## hexagonal HfCo₂Si in P6₃/mmc, no. 194
r2SCAN meta-GGA results
unit-cell volume: 307.4 Å³
number of atoms in the cell: 24

## ZrGaTl2 in I4/mmm
HSE06 hybrid DFT results
cell volume (8 atoms): 174.0 Å³